NaAlTe2 (I-42d); r2SCAN+rVV10; net moment: 0.00 μB/formula unit
Mg2ZnO3 (P-3m1); r²SCAN; net moment: 0.00 μB/formula unit